| Crystal | Space group | Theory | Remark | Result |
|---|---|---|---|---|
| potassium tantalate (KTaO3) | #38 | HSE06 | - | cell volume (Z = 2) 126.8 Å³ |
| InSbTe3 | #36 | r2SCAN+D3(BJ) | - | cell volume 651.1 Å³; number of formula units Z 4 |
| PdAg2F3Br | #38 | vdW-DF-cx | - | cell volume (14 atoms) 243.8 Å³ |
| Mg3BN3 | P4/mmm | r2SCAN0 | - | cell volume (7 atoms) 73.59 Å³; volume per atom 10.51 Å³ |
| Ir2PdSi2 | P4/mbm | r2SCAN | - | cell volume (Z = 2) 136.7 Å³; volume per atom 13.67 Å³ |
| Bi4Te4SeS | #10 | optB86b-vdW | - | cell volume 321.3 Å³; number of formula units Z 1; volume per atom 32.13 Å³ |
| zirconium monosilicide (ZrSi) | #65 | r2SCAN | - | cell volume 73.16 Å³; number of atoms in the cell 4 |
| GaCoFeV | #216 | r2SCAN | doubtful | cell volume (Z = 4) 186.1 Å³; volume per atom 11.63 Å³ |